Simulation summary

- CrCoPt2 (space group P4/mmm): PBEsol current-weighted carrier mean free path ℓ (300 K) 60 nm, current spin polarization (majority spin positive) -30 %
- amorphous La49Ti23Zr16Sc12 oxide: r²SCAN+rVV10 (remark: a learned potential made the glass; this method failed its lab check; its conductivities tend to be low) κAF at 100 K 0.412 W/mK, κAF at 150 K 0.572 W/mK, κAF at 200 K 0.686 W/mK, κAF at 250 K 0.766 W/mK, κAF at 400 K 0.890 W/mK, κAF at 500 K 0.927 W/mK
- Cu2 Fe1 Ni4 (space group No. 12): r²SCAN ρλ product along the least favorable axis 10.0 ×10⁻¹⁶ Ω m², charge-current spin polarization Pj 70 %
- Li1 Nb1 Pt2 (space group No. 123), (001) plane strained biaxially by +1%: r²SCAN cell parameter a 2.906 Å, lattice parameter c 6.892 Å, mass density 13.98 g/cm3, mean nearest-neighbor separation 2.633 Å, shortest Li nearest-neighbour distance 2.581 Å, longest Li–X distance (X = first-shell neighbor) 2.906 Å
- Pt3 Se4 Te2 (space group No. 156), under an applied pressure of 2 GPa: HSE06+D3(BJ) density of states N(E) averaged over approximately EF ± 0.2 eV 0.240 states/eV per atom
- Sr2CrPuO6 (space group P-1): r²SCAN+U electron band mass 16.00 m_0
- C2 Ni1 Tm1 (space group No. 38): r²SCAN L* 70, a* value 1, b* 10, CIELAB chroma C* 10
- Cmme Pb2OClF(001) on P42/mnm GeO2(110): r²SCAN+rVV10 ideal work of separation 0.919 J m⁻², d_min (film–substrate) 1.89 Å, interface dipole Δ -1.31 eV
- As4 S3 Se2 (space group No. 15), (11-1) surface, Se termination above As: r²SCAN+rVV10 isotropic surface stress f (tensile positive) 0.0 N/m
- tantalum(V) nitride (space group No. 63), n-type carriers: HSE06 + SOC Seebeck coefficient α for a doping density of 1e+18/cm³ at 300 K -473 μV/K, Seebeck coefficient α for a doping density of 1e+19/cm³ at 300 K -279 μV/K, Seebeck coefficient α for a doping density of 1e+20/cm³ at 300 K -115 μV/K, Seebeck coefficient α for a doping density of 1e+21/cm³ at 300 K -31 μV/K
- HfGa2 contact on 4H-SiC(0001): r²SCAN interfacial energy 1.92 J m⁻²
- In2 Pb1 S4 (space group No. 62), T = 300 K: r²SCAN median mean free path Λ of thermal energy carriers 3.9 nm, thermal-conductivity-weighted median phonon group velocity 1.5 km/s, κ-weighted median phonon relaxation time 3.1 ps
- Ag1 Ga5 Y1 (space group No. 123): r²SCAN cell volume per atom 19.4 A^3/atom
- melt-quenched amorphous 54.4HfO2-27.7ZrO2-15.4TiO2-2.6Al2O3 (mol%): r²SCAN+rVV10 (remark: a learned potential made the glass) ρ 7.465 g/cm3, Young's modulus of elasticity 141.827 GPa, average cation coordination number 6.305, average bond length d_avg 2.087 Å, E_form -3.622 eV/atom
- MgZnIn4Se8 (space group R3m): r²SCAN cell volume per atom 25.6 A^3/atom
- Au4 La2 Mg1 Sn3 (space group No. 115): r²SCAN mass density 10.1 g/cm3
- Ba4 Ga2 O7 (space group No. 14), H interstitial defect (H_i), Δμ at the growth limit of lowest defect ΔHf: r²SCAN with HSE06 band edges ΔEf(q = +1) with the Fermi energy at the VBM -1.87 eV, ΔEf(q = -1) with the Fermi energy at the VBM 4.83 eV
- Br6 Ca1 Cs1 Np1 (space group No. 163): r²SCAN+rVV10 saturation magnetisation μ_0M_s 0.13 T
- O8 Ra2 V3 Y1 (space group No. 65): r²SCAN+U electron band mass 0.97 m_0
- MgHg3ZnTe5 (space group R3m), +2.4% uniaxial strain along [11-20]: r²SCAN cell parameter a 4.563 Å, lattice parameter c 55.65 Å, mass density 6.491 g/cm3, mean nearest-neighbor separation 2.775 Å, shortest Hg nearest-neighbour distance 2.827 Å, longest Hg–X distance (X = first-shell neighbor) 2.851 Å
- Fe2 La1 O6 Sn1 (space group No. 1): r²SCAN+U C45 -1.4 GPa, C46 -9.8 GPa, C56 4.7 GPa
- manganese gallium nitride (space group No. 115), with the lattice vectors of Mn3AgN: AM05 density of states N(E) averaged over approximately EF ± 0.4 eV 0.907 states/eV per atom, largest atomic spin magnetic moment 2.365 Bohr magnetons [expt.: unstrained Mn3GaN (cubic, Pm-3m): ordered moment 2.34 μB (for Mn, 4.2 K)]
- PuNi3-type GdCo3: r²SCAN relative change in magnetic moment per unit volumetric strain, (dM/M)/(dV/V) 0.43, bulk modulus 117 GPa
- K3Tm2ScSe6 (space group C2/m): r²SCAN+rVV10 (remark: 4f levels left out) calculated bandgap energy 2.04 eV